According to HSE06, C6H4Cl2O2S in P21/c has a calculated least direct gap of 4.20 eV and a calculated band gap with spin-orbit coupling of 4.17 eV.
At the r2SCAN level, fluorite-type Sn2Pt shows a highest phonon energy of 22 meV.
At the r2SCAN+rVV10 level, bilayer InTe (remark: this method failed a lab check: work of separation) shows a work of separation of 0.23 J/m².
According to r2SCAN, AuFe2Hf3 in P4/mmm has a formation energy of -0.3 eV per atom.
At the r2SCAN + spin-orbit coupling level, free carriers (electrons) in TbLiGe in P-62m (remark: The undoped crystal's own electrons and holes change the coefficient by 10 μV/K or more up to 10¹⁹ per cm³ at 300 K, up to 10²⁰ at 600 K and up to 10²⁰ at 900 K, and the second set's often at heavier doping and lower temperature too. Those values hang on the overlap, and on giving electrons and holes the same relaxation time. r2SCAN can close a real gap. In the DFT code and without spin-orbit coupling, HSE06 gives these bands no gap) shows a Seebeck coefficient at 600 K (doping 1e+18 per cm³) of -38 μV/K, a Seebeck coefficient at 600 K (doping 1e+19 per cm³) of -42 μV/K, a Seebeck coefficient at 600 K (doping 1e+20 per cm³) of -65 μV/K and a Seebeck coefficient at 600 K (doping 1e+21 per cm³) of -24 μV/K.
At the r2SCAN with HSE06 band edges level, antisite Zr on the Ti sublattice (Zr_Ti) in ordered Zr0.75Ti0.25O2 in I-42m shows a transition level above valence band (+2/0) of 0.83 eV and a transition level below conduction band (+2/0) of 4.30 eV.
According to HSE06, HgIn2Te2Se2 in P2 has a density of 6.070 g/cm³, a mean distance to the nearest neighbour of 2.684 Å, a lattice constant a of 6.106 Å, a lattice constant b of 5.988 Å, a lattice constant c of 6.315 Å and a β of the conventional cell of 92.29 °.
According to HSE06, Rb3SmEr2S6 in C2/m (remark: 4f levels left out) has a calculated least direct gap of 3.59 eV.
At the r2SCAN+rVV10 level, TiY3Li3Te8 in R-3m shows a band centre from the valence band top (filled shells, Te 5p) of -2.22 eV.
At the r2SCAN+U shifted to the HSE06 gap level, Tl2UCl6 in P21/c shows a refractive index at long wavelengths of 1.81, an electronic permittivity of 3.29, a refractive index at 589 nm of 1.85, a birefringence at long wavelengths of 0.011, a birefringence at 589 nm of 0.013 and a Abbe number of 31.
According to PBEsol, Al6Ta in C2/m has a bulk modulus of 102 GPa.
According to r2SCAN+rVV10, Cs8Br3Cl4F in C2/m has a mean Bader charge (Cs) of 0.85 e, a mean Bader charge (Br) of -0.82 e, a mean Bader charge (Cl) of -0.86 e and a mean Bader charge (F) of -0.90 e.
At the BLYP level, kagome Bi5Ti3Cs shows a lattice constant a of 5.914 Å and a lattice constant c of 10.576 Å.
According to HSE06, Ni on the C site (Ni_C) in 4H-SiC in P63mc (crystallographic site 2a located at 0, 0, 0.19) has a zero phonon line (hole capture at charge +1) of 1.65 eV, a relaxation energy (hole capture at charge +1) of 0.72 eV, a mean phonon energy (hole capture at charge +1) of 53 meV, a classical barrier to nonradiative capture (hole capture at charge +1) of 0.30 eV, an emission peak if radiative (hole capture at charge +1) of 0.93 eV and an emission width at 300 K (hole capture at charge +1) of 0.52 eV.
At the r2SCAN level, HfSe2O6 in P21/c (300 K) shows a cubic forces at classical thermal displacements percent of harmonic of 15, a four phonon percent of heat carrying phonons scattering of 40 and a tunnelling percent of conductivity of 28.
At the r2SCAN level, Zn6Cu6La in Immm shows a shear modulus of 26.1 GPa, a Young's modulus of 72.5 GPa, a Poisson ratio of 0.39, a density of 8.05 g/cm³, a hydrostatic bulk modulus of 108 GPa and a universal anisotropy index of 3.8.
According to HSE06, AlInAgZr in Pmmm has a formation energy of -0.3 eV per atom.
At the r2SCAN level, AgEuSeF in P4/nmm shows a magnetisation of 1.03 T and a spin polarisation at Fermi level of 91 %.
At the r2SCAN level, C4H7NO4 in P21 shows a r2SCAN gap without the coupling of 4.94 eV.
According to r2SCAN, InTi3 in I4/mmm has a formation energy of -0.2 eV per atom.
According to PBEsol, Al2Na2As3 in P21/c ((010) in-plane biaxial strain of +1.2%) has a lowest optical phonon at the zone centre (negative if imaginary) of 31.61 cm⁻¹.
At the r2SCAN level, InY2 in P63/mmc shows a nearest neighbours (Y–In) of 3.12 Å and a nearest neighbours (Y–Y) of 3.38 Å.
According to r2SCAN, BiSrO3 in R-3 has a formation energy of -2.0 eV per atom.
At the r2SCAN + spin-orbit coupling level, GaZnAgS3 in Cm shows a undoped carriers of each sign (900 K) of 2.2e+16 per cm³.
At the r2SCAN+rVV10 level, tetragonal TiAl (101) on an orthorhombic SrCaSn (001) substrate shows a shortest distance across of 2.91 Å and an interface dipole of 1.79 eV.
According to r2SCAN with HSE06 band edges, antisite Zn on the Ga sublattice (Zn_Ga) in stannite GaZn2CuS4 has a transition level above valence band (0/-1) of 0.13 eV and a transition level below conduction band (0/-1) of 2.50 eV.
At the r2SCAN+rVV10 level, ScCuBaRaO3Te in P4mm shows a magnetic moment of 0.0 μB per atom.
At the PBEsol+SOC level, AlVCo in I4mm shows a calculated band gap of 0.0 eV.
According to PBEsol, PtFePdNi in P2/m has a Poisson's ratio (Hill average) of 0.315, a longitudinal speed of sound in a polycrystal of 5.159 km/s, a transverse speed of sound in a polycrystal of 2.680 km/s and an elastic Debye temperature of 378.3 K.
According to r2SCAN's bands fitted to HSE06's (with spin-orbit coupling), ordered Cd0.5Zn0.5Sb2 in P212121 (temperature: 600, bands: hse06, doping: 19) has a band gap of the bands used, in HSE06 with spin-orbit coupling, negative for an overlap of 1.10 eV.
At the r2SCAN level, AlNi4Zr in F-43m shows a nearest neighbours (Ni–Ni) of 2.37 Å, a nearest neighbours (Ni–Al) of 2.79 Å and a nearest neighbours (Zr–Ni) of 2.79 Å.
According to HSE06, BiSeO in I4/mmm (uniaxial strain ∥ [001]: +1%) has a calculated smallest direct gap of 1.284 eV.